When a (11-20)-oriented Zn₂BeTe₃ surface (No. 156) (8.4 Å film) is calculated with SCAN, the computed lowest direct band-gap energy E_dir is 2.418 eV.

When double perovskite ReCa₃O₆ is calculated with HSE, the electronic part of the relative permittivity (εel) is 4.22, the n is 2.05, the double refraction is 0.071, the optical reflectivity at photon energies below Eg is 0.119 and the electronic polarizability is 15.8 Å³ per formula unit.

When Zn₂Pd₅Mn (No. 139) is calculated with r²SCAN, the volume per atom is 14.4 Å³ per atom.

When SrCr10O15 (Cmce) is calculated with r²SCAN+U shifted to the HSE06 gap, the RI (long-wavelength limit) is 3.14, the electronic part of the relative permittivity (εel) is 9.88, the refractive index n (λ = 589 nm) is 1.50, the long-wavelength birefringence is 0.894, the birefringence (λ = 589 nm) is 1.109 and the photon energy at which the direct absorption coefficient reaches 1 μm⁻¹ is 0.97 eV.